First-principles data

CaYIr₂Al (space group Imm2, #44); r²SCAN; maximum ρλ over the transport axes 26.9 ×10⁻¹⁶ Ω m²
Sr₂Pd₄GeSb₃ (space group P4̄m2, #115); r²SCAN; bare Drude plasma energy 4.53 eV; minimum Drude plasma frequency over polarization directions 3.41 eV; lowest plasmon energy 13.00 eV; −Re(ε)/Im(ε) at a wavelength of 633 nm 0.93; αs (opaque sample) 38 %; visible light transmittance of a 10 nm film 53 %
quadruple perovskite CaCu₃Mn₄O₁₂ (space group Im3̄, #204); r²SCAN; mean Cu spin magnetic moment including the spin polarization it induces 0.81 Bohr magnetons; mean Mn spin magnetic moment including the spin polarization it induces 2.85 Bohr magnetons
HfZr₉Sn₂ (space group P4/mmm, #123); r²SCAN; mean atomic volume 22.6 Å3/atom
CaAuAl (space group Pnma, #62); r²SCAN; Vzz at the Ca nucleus 1.89 ×10²¹ V/m²; quadrupole asymmetry parameter for calcium 0.20; magnitude of the Ca quadrupole coupling constant 1.87 MHz; position of the highest-frequency peak in the calcium NQR spectrum 0.399 MHz; Vzz at the Al nucleus -0.87 ×10²¹ V/m²; quadrupole asymmetry parameter for aluminum 0.78
tetragonal Fe₂B (space group I4/mcm, #140), double counting: fixed, bands: pbesol, kelvin: 600; PBEsol+DMFT at 600 K with a fixed double counting; magnetic-ion character at the poorer band edge in DMFT, set to 0 if gapless or if a wide band determines the gap 0.00 %
PbSn₀.₂₅Ti₀.₇₅O₃/KTaO₃ heterostructure, strained to KTaO₃ (001); a dielectric-dependent hybrid + spin-orbit coupling (remark: this method failed a lab check: barrier for electrons); CBM of KTaO₃ relative to PbSn₀.₂₅Ti₀.₇₅O₃ 0.252 eV
RbK₅Br₆ (space group C2/m, #12); r²SCAN+rVV10; Pugh's ratio B/G 1.95; longitudinal wave velocity 3.15 km/s; S-wave velocity VS 1.74 km/s; average sound velocity 1.93 km/s; θD 175 K; minimum lattice thermal conductivity κ_min 0.34 W m⁻¹ K⁻¹
MgCdZnTe3 (space group P63mc); PBEsol; lowest ω_opt(Γ) (< 0 if imaginary) 18.04 cm⁻¹
NaSr₃RuO₆ (space group R3̄c, #167); r²SCAN; Néel temperature TN 62 K; mean-field estimate of the ordering temperature 82 K; θCW -85 K; bandwidth of spin-wave excitations 14 meV; maximum magnon velocity 8.5 km/s; spin-wave velocity along the slowest direction 6.6 km/s
MnCoO4 (space group C2/m), sheet, 2 layers; PBEsol+DMFT; maximum long-time d-shell magnetic moment in the paramagnetic phase 2.911 Bohr magnetons; largest instantaneous d-electron local moment 3.133 Bohr magnetons
Pt₂Cu₅ (space group C2/m, #12); r²SCAN; mean atomic volume 12.7 Å3/atom
Hg₃Zn₂S₅ (space group R3m, #160), +2% biaxial strain in the (11-20) plane; PBEsol; mean atomic volume 23.3 Å3/atom
LaBiS3 (space group P21/m), at 300 K; r²SCAN+rVV10; frequency at which the normalised accumulated lattice thermal conductivity reaches 50% 38 cm⁻¹; frequency at which the normalised accumulated lattice thermal conductivity reaches 90% 131 cm⁻¹
La₂W₂O₉ (space group P2₁/c, #14), (011) surface plane; r²SCAN (remark: perhaps lowered by a distortion); E_surf 0.94 J/m^2
CuTi₄S₈ (space group F4̄3m, #216); r²SCAN; R(450 nm) 29 %; R(550 nm) 38 %; R(633 nm) 32 %; R(650 nm) 35 %
Pb2UF8 (space group I4/mmm); r²SCAN+U; E_above_hull 60 meV/atom; calculated density 6.71 g/cc
SrUO4 (space group Pbcm), at 300 K; r²SCAN; median mean free path of heat-carrying phonons 4.7 nm; median group velocity vg of the heat carriers 2.3 km/s; median τ of heat-carrying phonons 2.5 ps
K2U2NpS6 (space group C2/m); r²SCAN+rVV10; mean atomic volume 29.0 Å3/atom
V₃Rh₅ (space group Amm2, #38); r²SCAN; D(EF) 0.60 per eV per atom
Ca4CuAuN2 (space group Amm2); r²SCAN; Ca–N nearest-neighbor distance 2.39 Å; Cu–Au nearest-neighbor distance 2.66 Å
a-Ge₃₅S₄₀Sb₂₅; r²SCAN+rVV10 (remark: a learned potential made the glass; this method failed its lab check; its conductivities tend to be low); harmonic (Allen-Feldman) thermal conductivity at 600 K 0.187 W m⁻¹ K⁻¹
PdRu₈ (space group I4/mmm, #139); LDA; density of states N(E) averaged over approximately EF ± 0.2 eV 1.072 states/eV per atom
ZrSnPt₂S₂Se₆ (space group Pm, #6), 1 + 1 superlattice; rev-vdW-DF2; formation energy -0.64 eV per atom